Simulation summary

majindeite (Mg2Mo3O8), vacant Mo site by r2SCAN with HSE06 band edges → unpaired electrons (charge +2) 0.00, unpaired electrons (charge +1) 1, unpaired electrons (charge 0) 0.00, unpaired electrons (charge -1) 1, unpaired electrons (charge -2) 0.00
Sr6TiO8 (Fm-3m), Ti interstitial by r2SCAN with HSE06 band edges (remark: further charges may be stable) → unpaired electrons (charge +4) 0.00, unpaired electrons (charge +3) 1, unpaired electrons (charge +2) 0.00